DFT results

r2SCAN predicts that the point defect Cl_O in amorphous O60Zn20Sn20 (average over sites) (remark: the same calculation in HSE06 failed its lab check; a learned potential made the glass) has a transition level ε(1+/1−) measured from the VBM of 1.86 eV.
HSE06 gives Tb on Ag's site in AgIn5Se8 in P-42m (remark: further charges may be stable; 4f levels left out) a transition level ε(2+/1+) measured from the VBM of 1.12 eV, a transition level ε(2+/1+) measured down from the CBM of 0.06 eV, a transition level ε(1+/0) measured from the VBM of 1.17 eV and a transition level ε(1+/0) measured down from the CBM of 0.02 eV.